Q: What does r2SCAN+rVV10 give for Cs4CeAc3S8 [R-3m]?
A: The E_above_hull is 6 meV/atom, the cohesive energy of the solid is 4.90 eV per atom, the ρ_calc is 4.94 g/cm³ and the spin-orbit-corrected formation energy per atom is -2.169 eV per atom.

Q: What does r²SCAN give for hexagonal In3Zn2Sc3 [P-62m]?
A: The Sc–Zn nearest-neighbor distance is 2.84 Å and the Zn–In nearest-neighbor distance is 2.85 Å.

Task: estimate the r²SCAN result for triclinic Ag3P2O8 [P1].
Answer: ratio of bulk modulus to shear modulus 3.49, longitudinal wave velocity 3.85 km/s, transverse acoustic velocity 1.75 km/s, average sound velocity 1.98 km/s, characteristic Debye temperature Θ 241 K and κL,min 0.69 W/(m·K)

Task: estimate the r2SCAN+rVV10 result for monoclinic C12H10O2PbS2 [P21/c].
Answer: E_above_hull 184 meV/atom, cohesive energy of the solid 5.02 eV per atom, ρ_calc 2.65 g/cm³ and spin-orbit-corrected formation energy per atom -0.165 eV per atom